{"formula": "triclinic Cu2ZnSiSe2S2", "sg": "P1", "case": "temperature: 300", "xc": "Boltzmann equation in r²SCAN", "BTE-calculated mean phonon thermal conductivity κph at 300 K using the r²SCAN functional [W/mK]": 5.02, "smallest principal value of the lattice thermal conductivity tensor at 300 K from the Boltzmann transport equation with r²SCAN [W/mK]": 4.87, "ratio of maximum to minimum directional lattice thermal conductivity at 300 K from the Boltzmann transport equation with the r2SCAN functional": 1.06, "average phonon linewidth-to-frequency ratio at 300 K from the Boltzmann transport equation with r2SCAN [%]": 2.57, "ratio of coherence conductivity κc to total lattice thermal conductivity κL at 300 K (BTE with the r2SCAN functional) [%]": 1.97}